Calculated properties

Crystal & Symmetry & Functional & Result \\
\hline
CaZrFe2Si2C & Cm & r2SCAN & average QTAIM charge of Ca 1.35 e; average QTAIM charge of Zr 1.71 e; average QTAIM charge of Fe -0.12 e; average QTAIM charge of Si -0.67 e; average QTAIM charge of C -1.48 e \\
Mn(H2PO2)2 & R-3 & r2SCAN & average QTAIM charge of Mn 1.61 e; average QTAIM charge of H -0.57 e; average QTAIM charge of P 3.44 e; average QTAIM charge of O -1.55 e \\
Gd2GaGe & Amm2 & r2SCAN & average QTAIM charge of Gd 1.35 e; average QTAIM charge of Ga -1.15 e; average QTAIM charge of Ge -1.56 e \\
Tb6RhBr10 & P-1 & r²SCAN+rVV10 & average QTAIM charge of Tb 1.70 e; average QTAIM charge of Rh -2.78 e; average QTAIM charge of Br -0.74 e \\
HfRuIrIn & F-43m & r2SCAN & average QTAIM charge of Hf 1.75 e; average QTAIM charge of Ru -0.82 e; average QTAIM charge of Ir -1.53 e; average QTAIM charge of In 0.60 e \\
Fr2RbAlCl6 & Fm-3m & r²SCAN+rVV10 & average QTAIM charge of Fr 0.89 e; average QTAIM charge of Rb 0.85 e; average QTAIM charge of Al 2.48 e; average QTAIM charge of Cl -0.85 e \\
Ba2RhIrO6 & C2/m & r2SCAN & average QTAIM charge of Ba 1.62 e; average QTAIM charge of Rh 1.38 e; average QTAIM charge of Ir 1.87 e; average QTAIM charge of O -1.08 e \\
AgPbSbS3 & P2_1/c & r2SCAN & average QTAIM charge of Ag 0.45 e; average QTAIM charge of Pb 1.10 e; average QTAIM charge of Sb 1.16 e; average QTAIM charge of S -0.90 e \\
TaVB3 & Cmcm & r2SCAN & average QTAIM charge of Ta 1.56 e; average QTAIM charge of V 1.11 e; average QTAIM charge of B -0.89 e \\
Ba5Ag5Zn2 & C2/m & r2SCAN & average QTAIM charge of Ba 1.16 e; average QTAIM charge of Ag -1.00 e; average QTAIM charge of Zn -0.40 e \\
Ti2MnFePt2Ga2 & P-4m2 & r2SCAN & average QTAIM charge of Ti 1.41 e; average QTAIM charge of Mn 0.32 e; average QTAIM charge of Fe -0.11 e; average QTAIM charge of Pt -1.69 e; average QTAIM charge of Ga 0.17 e \\
Pd8AlGe2 & Immm & r2SCAN & average QTAIM charge of Pd -0.35 e; average QTAIM charge of Al 1.84 e; average QTAIM charge of Ge 0.48 e \\
VWPt4 & P4/mmm & r2SCAN & average QTAIM charge of V 1.22 e; average QTAIM charge of W 1.04 e; average QTAIM charge of Pt -0.56 e \\
LaIrSi & P4/nmm & r2SCAN & average QTAIM charge of La 1.27 e; average QTAIM charge of Ir -1.45 e; average QTAIM charge of Si 0.18 e \\
CuAgAu & C2/m & r2SCAN & average QTAIM charge of Cu 0.25 e; average QTAIM charge of Ag 0.11 e; average QTAIM charge of Au -0.36 e \\
PuPtH6 & R-3m & r2SCAN & average QTAIM charge of Pu 1.69 e; average QTAIM charge of Pt -0.04 e; average QTAIM charge of H -0.28 e \\
Ta4AlB10 & P6/mmm & r2SCAN & average QTAIM charge of Ta 1.50 e; average QTAIM charge of Al 2.34 e; average QTAIM charge of B -0.83 e \\
MnAlGe & Pnma & r2SCAN & average QTAIM charge of Mn 0.04 e; average QTAIM charge of Al 0.95 e; average QTAIM charge of Ge -0.99 e \\
Rh3In3Sn & R-3m & r2SCAN & average QTAIM charge of Rh -0.77 e; average QTAIM charge of In 0.60 e; average QTAIM charge of Sn 0.49 e \\
Hf2Mn7 & C2 & r2SCAN & average QTAIM charge of Hf 1.24 e; average QTAIM charge of Mn -0.36 e \\
Ru2GeP & P2_1/c & r2SCAN & average QTAIM charge of Ru -0.05 e; average QTAIM charge of Ge 0.29 e; average QTAIM charge of P -0.18 e \\
Hf2MnAl & P4/mmm & r2SCAN & average QTAIM charge of Hf 1.02 e; average QTAIM charge of Mn -1.18 e; average QTAIM charge of Al -0.85 e \\
AcC2 & I4/mmm & r2SCAN & average QTAIM charge of Ac 1.97 e; average QTAIM charge of C -0.98 e \\
Mg2NiAg & P4/mmm & r2SCAN & average QTAIM charge of Mg 1.55 e; average QTAIM charge of Ni -1.85 e; average QTAIM charge of Ag -1.26 e \\